Computed values

Q: What does r2SCAN+rVV10 give for YInCl$_{4}$ (yttrium indium chloride) [C2/c]?
A: The V$_{zz}$ at the Y nucleus is -5.62 ×10²¹ V/m², the EFG asymmetry parameter η at the Y site is 0.14, the V$_{zz}$ at the In nucleus is -4.25 ×10²¹ V/m², the EFG asymmetry parameter η at the In site is 0.42, the In NQCC (absolute value) is 79.3 MHz and the highest nuclear quadrupole resonance frequency of indium is 13.0 MHz.

Q: What does r2SCAN give for HfNbCoSi$_{2}$ (hafnium niobium cobalt silicide) [C2/m]?
A: The V$_{zz}$ at the Hf nucleus is 6.19 ×10²¹ V/m², the EFG asymmetry parameter η at the Hf site is 0.82, the Hf NQCC (absolute value) is 504 MHz, the highest nuclear quadrupole resonance frequency of hafnium is 100 MHz, the V$_{zz}$ at the Nb nucleus is -5.86 ×10²¹ V/m² and the EFG asymmetry parameter η at the Nb site is 0.94.